Calculated properties

Q: What does r2SCAN give for Zr2P (space group Pnma, #62)?
A: The ρ × λ (worst axis) is 24.1 ×10⁻¹⁶ Ω m².

Q: What does r2SCAN give for Ca3YB24 (space group Cmmm, #65)?
A: The ρ × λ (worst axis) is 77.3 ×10⁻¹⁶ Ω m².